DFT results

| crystal | space group | theory | remark | result |
|---|---|---|---|---|
| Fe1 Ge1 Nb4 | No. 124 | GGA-PBE | - | cell volume (Z = 2) 200.4 Å³ |
| Cs2TeI6 | Fm-3m | GGA-PBEsol | - | cell volume 1564 Å³; number of atoms in the cell 36 |
| O6 Pt1 Si2 | No. 147 | r²SCAN | - | cell volume 794.9 Å³; number of formula units Z 6; volume per atom 14.72 Å³ |
| Co5 Cr1 Mo2 | No. 65 | r²SCAN | doubtful | cell volume (Z = 2) 191.0 Å³; volume per atom 11.94 Å³ |
| Pb1 Te1 | No. 194 | PET-OMat-S (machine-learned potential) | - | cell volume 144.1 Å³; number of atoms in the cell 4 |
| Bi1 Cs1 | No. 152 | GGA-PBE | - | cell volume (Z = 3) 336.8 Å³ |
| Ag2 As1 S4 Sn1 | No. 1 | r²SCAN | - | cell volume (8 atoms) 169.1 Å³ |
| Ta3W6NbCo2 | Immm | GGA-PBEsol | - | cell volume 369.8 Å³; number of formula units Z 2 |